Calculated properties

r2SCAN+rVV10 predicts that SnGe4Te5 (Immm) has an E_hull of 51 meV per atom, an E_coh of 3.28 eV per atom, a density of states at the Fermi energy of 0.007 per eV per atom, a bare linear specific-heat coefficient γb of 0.16 mJ/(mol K²), a mass per unit volume of 6.37 g/cm^3 and a formation energy E_f calculated with spin–orbit coupling (SOC) of -0.053 eV per atom.
r2SCAN gives Mg2Pd2Zn3 (C2/m, No. 12) an E_hull of 63 meV per atom, an E_coh of 2.73 eV per atom, a density of states at the Fermi energy of 0.25 per eV per atom, a bare linear specific-heat coefficient γb of 4.06 mJ/(mol K²) and a mass per unit volume of 7.15 g/cm^3.
r2SCAN predicts that Y3Rh2Al9 (Immm, No. 71) has an E_hull of 68 meV per atom, an E_coh of 4.69 eV per atom, a density of states at the Fermi energy of 0.28 per eV per atom, a bare linear specific-heat coefficient γb of 9.4 mJ/(mol K²) and a mass per unit volume of 4.65 g/cm^3.
r2SCAN gives LaCu2GaAl (I-4m2, No. 119) an E_hull of 64 meV per atom, an E_coh of 4.06 eV per atom, a density of states at the Fermi energy of 0.54 per eV per atom, a bare linear specific-heat coefficient γb of 6.35 mJ/(mol K²) and a mass per unit volume of 6.53 g/cm^3.
r2SCAN predicts that Ca2PdPt3Ga4 (P-4m2, No. 115) has an E_hull of 0.0 meV per atom, an E_coh of 4.59 eV per atom, a density of states at the Fermi energy of 0.48 per eV per atom, a bare linear specific-heat coefficient γb of 11.2 mJ/(mol K²), a mass per unit volume of 9.35 g/cm^3 and a formation energy E_f calculated with spin–orbit coupling (SOC) of -0.909 eV per atom.
r2SCAN gives ScNb5C5 (C2/m, No. 12) an E_hull of 40 meV per atom, an E_coh of 7.45 eV per atom, a density of states at the Fermi energy of 0.33 per eV per atom, a bare linear specific-heat coefficient γb of 8.6 mJ/(mol K²) and a mass per unit volume of 7.01 g/cm^3.
r2SCAN gives K6SbF12 (R-3, No. 148) an E_hull of 66 meV per atom, an E_coh of 3.62 eV per atom, a density of states at the Fermi energy of 0.64 per eV per atom, a bare linear specific-heat coefficient γb of 28.7 mJ/(mol K²), a mass per unit volume of 2.46 g/cm^3 and a formation energy E_f calculated with spin–orbit coupling (SOC) of -2.657 eV per atom.
r2SCAN gives Ta2MoZn (P4/mmm, No. 123) an E_hull of 74 meV per atom, an E_coh of 5.85 eV per atom, a density of states at the Fermi energy of 0.31 per eV per atom, a bare linear specific-heat coefficient γb of 2.92 mJ/(mol K²), a mass per unit volume of 13.32 g/cm^3 and a formation energy E_f calculated with spin–orbit coupling (SOC) of -0.105 eV per atom.